Calculated properties

Ra2Cu(PO4)2 (C2/m) | r2SCAN+U | magnetic moment: 0.00 μB/formula unit
K2TcBr6 (P4/mnc) | r2SCAN+rVV10 | total magnetic moment per formula unit: 0.00 μB
NpTe (Fm-3m) | hybrid DFT (HSE06) (remark: other calculations of this phase find no net moment) | net moment per formula unit: 4.51 μB
SiS2 (P-3c1) | r2SCAN+D4 | net magnetic moment: 0.00 μB/formula unit
MoSnB (Cmcm) | DFT (r2SCAN) | magnetic moment: 0.00 μB per formula unit
AgAlTi2O6 (Immm) | DFT (r2SCAN) | total spin moment per formula unit: 0.00 μB
Hf2Ge (I4/mcm) | r2SCAN+rVV10 | total magnetic moment: 0.00 μB/formula unit
Ti4NiCd4 (I4/mmm) | DFT (r2SCAN) (remark: the magnetic order is undecided) | magnetic moment: 0.00 μB/formula unit
K2TeO4 (Cmce) | DFT (r2SCAN) | total magnetic moment: 0.00 μB/formula unit
RbVB2O6 (Pmn2_1) | DFT (r2SCAN) | total magnetic moment: 0.00 μB/formula unit
FeNi7Pd2 (P2/m) | DFT (r2SCAN) | net magnetic moment per formula unit: 8.75 μB
CsBaSb (F-43m) | r2SCAN+rVV10 | net moment per formula unit: 0.00 μB
Mn4AuC2As (P-6m2) | DFT (r2SCAN) | total spin moment: 0.02 μB per formula unit
Ba3(AsO4)2 (R-3m) | DFT (r2SCAN) | total magnetic moment: 0.00 μB per formula unit
Li2Mg3Ge2 (Ibam) | DFT (r2SCAN) | net magnetic moment: 0.00 μB/formula unit
TiCrS2 (P-3m1) | DFT-PBE (remark: other calculations of this phase find no net moment) | net moment per formula unit: 3.04 μB
Ta2MoN3 (P63/mmc) | DFT-PBE | net moment: 0.00 μB per formula unit
CsCeS2 (R-3m) | DFT-PBEsol | magnetic moment per formula unit: 0.99 μB
Cs3FeO4 (I4/mmm) | hybrid DFT (HSE06) (remark: another spin order may be lower) | magnetic moment: 5.00 μB per formula unit
Sr2H3Br (P-3m1) | DFT (r2SCAN) | magnetic moment: 0.00 μB per formula unit
KZnSb (P6_3/mmc) | optB86b-vdW | total magnetic moment: 0.00 μB/formula unit
NiPO4 (I4_1md) | DFT-PBEsol (remark: another spin order may be lower) | magnetic moment: 1.00 μB/formula unit
NbGeSb (P4/nmm) | DFT-PBEsol | net magnetic moment: 0.00 μB per formula unit
CuGaAl2PN5 (P1) | DFT (r2SCAN) | net magnetic moment: 0.00 μB/formula unit
MgZn3N2I2 (Pbca) | r2SCAN+rVV10 | total spin moment: 0.00 μB/formula unit
Mg3SnP2Se2 (Pmn21) | r2SCAN+rVV10 | total magnetic moment per formula unit: 0.00 μB
EuZnCl4 (Pnna) | PBE+U (remark: another spin order may be lower) | magnetic moment: 7.00 μB/formula unit
Ba2SiSe4 (P2_1/m) | r2SCAN+rVV10 | total magnetic moment: 0.00 μB per formula unit
Nd4PO4I (Cmcm) | DFT (r2SCAN) (remark: 4f moments left out) | total spin moment: 0.00 μB/formula unit
half-Heusler ZrNiGe | rev-vdW-DF2 | net magnetic moment per formula unit: 0.00 μB
VOF2 (Cmcm) | r2SCAN+U+rVV10 | net moment per formula unit: 0.00 μB
AgCuTh2N2Se2 (Pccm) | hybrid DFT (HSE06) | net moment: 0.00 μB per formula unit